Calculated properties

compound	space group	functional	remark	result
rhombohedral Ga₂SeTe₂	R3̄m, no. 166	rVV10	-	unit cell volume (hexagonal axes) 395.3 Å³; number of formula units Z 3; volume per atom 26.35 Å³
monoclinic YAcNa₂Se₄	P2/m, no. 10	r²SCAN	-	unit cell volume (Z = 1) 225.3 Å³
monoclinic Ac₄N₂S₃	C2/m, no. 12	PBEsol	-	volume of the unit cell (Z = 2) 488.9 Å³; volume per atom 27.16 Å³
Nb2CoIr	Pmn21	MACE-MPA-0 (machine-learned potential)	doubtful: it relaxed to a cell whose proportions differ from the given one's by over 8%	unit cell volume (Z = 2) 126.1 Å³
orthorhombic ZrO₂	Cmcm, no. 63	r²SCAN	-	cell volume (Z = 8) 367.7 Å³
LiAlF4	P4/mmm	r²SCAN	-	unit cell volume (6 atoms) 91.14 Å³
trigonal V₂STe₂	P3m1, no. 156	MACE-MPA-0 (machine-learned potential)	-	cell volume (Z = 1) 120.3 Å³
monoclinic SnSrS₂	Pm, no. 6	WC	-	conventional cell volume 102.8 Å³; number of atoms in the cell 4; volume per atom 25.71 Å³
orthorhombic GaPdLu	Pnma, no. 62	r²SCAN	-	unit-cell volume (12 atoms) 224.3 Å³; volume per atom 18.69 Å³
orthorhombic BiSnRb	C222₁, no. 20	r²SCAN	-	unit-cell volume (Z = 8) 955.7 Å³; volume per atom 39.82 Å³
tetragonal PbCaTeO₆	P4₂nm, no. 102	r2SCAN+rVV10	-	conventional cell volume 237.4 Å³; number of atoms in the cell 18
orthorhombic AlBiTeO₆	Pna2₁, no. 33	r²SCAN	-	volume of the conventional unit cell (Z = 4) 421.2 Å³; volume per atom 11.70 Å³
Ge3Hf3N8	R3	PET-OMAD-S (machine-learned potential)	-	unit-cell volume (hexagonal axes) 554.6 Å³; number of formula units Z 3
sphalerite (ZnS)	-	AFQMC	-	conventional cell volume (Z = 4) 157.9 Å³; volume per atom 19.74 Å³
trigonal W₃S₅Se	P3m1, no. 156	rVV10	-	unit cell volume 171.0 Å³; number of atoms in the cell 9; volume per atom 19.00 Å³
tetragonal Al₂Pd	I4/mmm, no. 139	r²SCAN	-	cell volume 89.31 Å³; number of formula units Z 2; volume per atom 14.88 Å³
orthorhombic CdZn₃La₆	Amm2, no. 38	PBEsol	-	unit cell volume 548.8 Å³; number of atoms in the cell 20
Lu-123 (Cu₃Ba₂LuO₇)	-	MACE-MPA-0 (machine-learned potential)	-	cell volume (13 atoms) 175.6 Å³
tetragonal CrCs₂Br₄	I4/mmm, no. 139	r2SCAN+U	-	volume of the unit cell 616.3 Å³; number of formula units Z 2
SrPF	Cmcm	r2SCAN+D3(BJ)	-	volume of the conventional unit cell 226.2 Å³; number of formula units Z 4
tetragonal Pd₂SrSiP	I4mm, no. 107	rev-vdW-DF2	-	conventional cell volume 181.5 Å³; number of formula units Z 2
rhombohedral Pt₃NiMgO₈	R3̄m, no. 166	r2SCAN+U	-	volume of the unit cell (hexagonal axes) 473.9 Å³; number of formula units Z 3
tetragonal ZnCoHf₄	P4/mmm, no. 123	SevenNet-0 (machine-learned potential)	-	unit cell volume (6 atoms) 112.6 Å³
cubic SnCs₂I₆	Fm3̄m, no. 225	PBEsol	-	volume of the conventional unit cell 1543 Å³; number of formula units Z 4; volume per atom 42.87 Å³